First-principles data

With r2SCAN+rVV10 with HSE06 band edges, we obtain for a Se-on-S antisite defect in Mo2Se3S (P3m1, #156) (in the growth that favours it most) a formation energy with Fermi level at valence band top (charge 0) of -0.07 eV.

With r2SCAN+rVV10 with HSE06 band edges, we obtain for V on Ga's site in BaGaAlTe4 (P4/nbm) (in the growth that favours it most) a formation energy with Fermi level at valence band top (charge +2) of 0.72 eV, a formation energy with Fermi level at valence band top (charge +1) of 0.38 eV, a formation energy with Fermi level at valence band top (charge 0) of 0.74 eV and a formation energy with Fermi level at valence band top (charge -1) of 2.46 eV.